First-principles data

compound & space group & case & theory & remark & result & measured \\
\hline
tetragonal Sn(110)/half-Heusler TaRuSb(110) interface & - & - & r2SCAN+rVV10 with HSE06 band edges & this method failed a lab check: a barrier's change between two metals on one substrate & Schottky barrier to the conduction band 0.580 eV; Schottky barrier to the valence band 0.667 eV & - \\
Li2CdBr4 & Cmmm & - & DD-r2SCANH with spin-orbit coupling & - & calculated E_gap 5.57 eV & - \\
Sc₄RuCu & P4/mmm & - & r2SCAN & - & ρ × λ (worst axis) 24.0 ×10⁻¹⁶ Ω m² & - \\
Tl₃RuCl₇ & Cm & - & r2SCAN+rVV10 & - & principal EFG component Vzz at the Ru site 18.0 ×10²¹ V/m²; ηQ(Ru) 0.36; size of the Ru NMR quadrupolar coupling CQ 200 MHz; frequency of the uppermost Ru NQR line 58.6 MHz & - \\
FeAsO₄ & P1̄ & point defect Co_Fe, substituted fraction x = 1/10 & r2SCAN & - & total spin moment per cell 1 μB; largest atomic spin magnetic moment 3.949 μB & - \\
Hf4MnNiP2 & Pm & - & r2SCAN & - & mean atomic volume 16.5 A^3/atom & - \\
TaRh₂B₄ & Immm & - & r2SCAN & - & mean atomic volume 9.5 A^3/atom & - \\
CrCuTe₄ & P2/m & lattice fixed to that of CrAuTe₄ & r2SCAN & without LO-TO splitting & highest phonon wavenumber at q = 0 (without LO–TO splitting) 221 1/cm & - \\
VBO4 & I-4 & - & r2SCAN & - & elastic constant C11 68.2 GPa; elastic constant C12 -34.8 GPa; elastic constant C13 12.1 GPa; elastic constant C33 100 GPa; elastic constant C44 13.6 GPa; elastic constant C66 32.8 GPa & - \\
Li₂TlAsI₆ & R3̄ & uniaxially strained by +2% along [0001] & r2SCAN & - & ΔE vs. the undeformed cell 0.574 meV atom⁻¹; uniaxial stress (tension positive) 0.242 GPa & - \\
antifluorite Be₂C & - & - & vdW-DF3-opt2 & - & elastic stiffness constant C33 579 GPa; elastic stiffness constant C44 210 GPa; elastic stiffness constant C66 210 GPa & - \\
SrThBr₆ & Pmma & point defect V_Br, Wyckoff 2f, x = 0.25, y = 0.5, z = 0.05 & r2SCAN+rVV10 with HSE06 band edges & further charges may be stable & luminescence band width at room temperature for capture of a hole by the defect with charge 0 0.41 eV & - \\
Ti5Te8 & C2/m & - & r2SCAN+rVV10 & - & d ln M/d ln V 2.41; bulk modulus 51.1 GPa & - \\
Sr2Au6ZnSi & R-3m & - & r2SCAN & - & spectral position of the reflectivity minimum 490 nm; reflectance at the dip 50 % & - \\
amorphous Zr64Ti17Al12W7 & - & - & r2SCAN & a learned potential made the glass & mass density (ρ) 6.580 g/cm^3; mean coordination number 12.283; mean bond distance 3.097 Å; formation energy 0.024 eV/atom & - \\
Ta2CoB2 & Immm & - & r2SCAN & - & principal EFG component Vzz at the Ta site 2.43 ×10²¹ V/m²; ηQ(Ta) 0.95; size of the Ta NMR quadrupolar coupling CQ 186 MHz; frequency of the uppermost Ta NQR line 36.0 MHz; principal EFG component Vzz at the Co site 2.19 ×10²¹ V/m²; ηQ(Co) 0.77 & - \\
Ra₅SrO₆ & C2/m & - & r2SCAN shifted to the HSE06 gap & - & long-wavelength index of refraction 1.94; ion-clamped dielectric constant 3.76; refractive index at 589 nm 1.99; Δn(λ → ∞) 0.001; birefringence value (Δn) at λ = 589 nm 0.001; Vd 28 & - \\
AuInTe₂ & I4̄2m & - & r2SCAN and r2SCAN+rVV10 & - & ordinary index of refraction no (E ⊥ c) 2.995; n (E ∥ c) 2.799 & AuInTe2 (amorphous): refractive index 3.8 (film, at 650 nm); AuInTe2 (chalcopyrite, I-42d): refractive index 3.3 (film, at 650 nm) \\
antifluorite K₂Te & - & - & r2SCAN+rVV10 & - & energy above the convex hull 0.0 meV atom⁻¹; cohesive energy per atom 2.65 eV/atom; calculated density 2.55 g/cm^3; spin-orbit-corrected formation energy per atom -1.200 eV/atom & cohesive energy 2.52 eV per atom (heats of formation), density 2.52 g/cm³ (fluorite, pycnometric) \\
K₂RbBiF₆ & R3 & +3% biaxial (112̄0) strain at constant perpendicular cell length & r2SCAN & - & lowest optical phonon frequency at Γ (imaginary shown as negative) 73.19 1/cm; average ε∞ 2.056; mean long-wavelength refractive index 1.434 & - \\
gamma-MoC & P-6m2 & - & r2SCAN with spin–orbit coupling & The undoped crystal's own electrons and holes change the coefficient by 10 μV/K or more up to 10²¹ per cm³ at 300 K, up to 10²¹ at 600 K and up to 10²¹ at 900 K, and the second set's often at heavier doping and lower temperature too. Those values hang on the overlap, and on giving electrons and holes the same relaxation time. r2SCAN can close a real gap. HSE06 gives these bands no gap & intrinsic Seebeck coefficient along the a axis at room temperature 6 uV/K; intrinsic Seebeck coefficient along the a axis at 600 K 11 uV/K; intrinsic Seebeck coefficient along the a axis at 900 K 16 uV/K; thermopower S (undoped, c direction, 300 K) 6 uV/K; thermopower S (undoped, c direction, 600 K) 12 uV/K; thermopower S (undoped, c direction, 900 K) 19 uV/K & - \\
V₃AuC & Pm3̄m & - & r2SCAN & - & minimum V–C interatomic distance 2.01 Å; minimum V–Au interatomic distance 2.84 Å & - \\
Mg3Ta6O11 & P-3m1 & electrons & HSE06 with spin–orbit coupling & - & 600 K Seebeck coefficient when doped to 1e+18 carriers per cubic centimeter -707 uV/K; 600 K Seebeck coefficient when doped to 1e+19 carriers per cubic centimeter -508 uV/K; 600 K Seebeck coefficient when doped to 1e+20 carriers per cubic centimeter -310 uV/K; 600 K Seebeck coefficient when doped to 1e+21 carriers per cubic centimeter -116 uV/K & - \\
SrBAsO5 & P3121 & - & r2SCAN & - & G 53.0 GPa; E-modulus 133 GPa; Poisson's ratio ν 0.26; calculated density 4.21 g/cm^3; bulk modulus 91.3 GPa; universal elastic anisotropy (AU) 0.45 & - \\